Calculated properties

| crystal | space group | method | remark | result | experiment |
|---|---|---|---|---|---|
| TiMoC | R3m | PET-OMat-S (machine-learned potential) | doubtful: the cell is unstable against strain in DFT | elastic constant C44 20.78 GPa; VRH Poisson's ratio 0.388; longitudinal sound velocity vl (polycrystalline) 6.314 km/s; S-wave velocity of the polycrystalline material 2.699 km/s; θD^el 388.7 K | - |
| TaZrCo4Mo2 | P-4m2 | PET-OMat-S (machine-learned potential) | - | elastic constant C44 74.08 GPa; VRH Poisson's ratio 0.362; longitudinal sound velocity vl (polycrystalline) 4.845 km/s; S-wave velocity of the polycrystalline material 2.251 km/s; θD^el 313.7 K | - |
| C2GaHf4Zn | P-6m2 | SevenNet-0 (machine-learned potential) | - | elastic constant C44 45.76 GPa; VRH Poisson's ratio 0.320; longitudinal sound velocity vl (polycrystalline) 4.115 km/s; S-wave velocity of the polycrystalline material 2.118 km/s; θD^el 276.4 K | - |
| Hf3O8W | P-4m2 | SevenNet-0 (machine-learned potential) | - | elastic constant C44 14.77 GPa; VRH Poisson's ratio 0.356 | - |
| Ag2AuMg4 | R-3m | SevenNet-0 (machine-learned potential) | - | elastic constant C44 13.66 GPa; VRH Poisson's ratio 0.362; longitudinal sound velocity vl (polycrystalline) 3.574 km/s; S-wave velocity of the polycrystalline material 1.661 km/s; θD^el 204.1 K | - |
| bcc sodium | - | vdW-DF-cx | from a calculation that gave no moduli | elastic constant C44 5.5 GPa; elastic constant C66 5.5 GPa | C44 4.26 GPa (bcc, single crystal) |
| CuTiF6 (copper(II) hexafluorotitanate) | Fm-3m | GGA-PBEsol | - | elastic constant C44 20.47 GPa; maximum local spin moment 0.781 Bohr magnetons; VRH Poisson's ratio 0.398; longitudinal sound velocity vl (polycrystalline) 6.111 km/s; S-wave velocity of the polycrystalline material 2.516 km/s; θD^el 348.9 K | - |
| Fe6MnNi7 | P4/mmm | PET-OMat-S (machine-learned potential) | - | elastic constant C44 120.2 GPa; VRH Poisson's ratio 0.285; longitudinal sound velocity vl (polycrystalline) 5.694 km/s; S-wave velocity of the polycrystalline material 3.124 km/s; θD^el 462.9 K | - |